{"formula": "CdZnSe2", "sg": "P-3m1", "xc": "rev-vdW-DF2", "volume of the unit cell (8 atoms) [Å³]": 206.8, "volume per atom [Å³]": 25.85}
{"formula": "Mg1 O2 Zn1", "sg": "P3m1", "xc": "PBE", "volume of the unit cell [Å³]": 48.99, "number of formula units Z": 1, "volume per atom [Å³]": 12.25}
{"formula": "Be2Cd3S4Te", "sg": "I-4m2", "xc": "PBEsol", "volume of the unit cell [Å³]": 432.0, "number of formula units Z": 2}
{"formula": "InNbO3", "sg": "P4mm", "xc": "SevenNet-0 (machine-learned potential)", "volume of the unit cell [Å³]": 86.07, "number of formula units Z": 1}
{"formula": "LiN3", "sg": "C2/m", "xc": "r2SCAN+rVV10", "volume of the unit cell [Å³]": 83.28, "number of formula units Z": 2}
{"formula": "FeWO4", "sg": "Pc", "xc": "r2SCAN+U", "volume of the unit cell (Z = 2) [Å³]": 151.1}
{"formula": "Sc2Ni2Al", "sg": "P4/mbm", "xc": "PBE", "volume of the unit cell (10 atoms) [Å³]": 161.7}
{"formula": "O6 Pb2 Sn1 Zr1", "sg": "P4/mmm", "xc": "SevenNet-l3i5 (machine-learned potential)", "volume of the unit cell (Z = 1) [Å³]": 144.6}
{"formula": "BiFeO3", "sg": "C2/m", "xc": "r2SCAN+U", "volume of the unit cell [Å³]": 740.4, "number of atoms in the cell": 60, "volume per atom [Å³]": 12.34}
{"formula": "ordered Ga₀.₆₂₅Al₀.₃₇₅P₀.₅As₀.₅", "sg": "Cm", "xc": "SevenNet-l3i5+D3(BJ) (machine-learned potential)", "volume of the unit cell (32 atoms) [Å³]": 682.0, "volume per atom [Å³]": 21.31}
{"formula": "ordered BeS₀.₅Se₀.₅", "sg": "P-4m2", "xc": "r²SCAN", "volume of the unit cell (4 atoms) [Å³]": 63.26}
{"formula": "ordered Hf₀.₅Ti₀.₅RuN", "sg": "Pm", "xc": "SevenNet-l3i5 (machine-learned potential)", "volume of the unit cell [Å³]": 74.03, "number of atoms in the cell": 6, "volume per atom [Å³]": 12.34}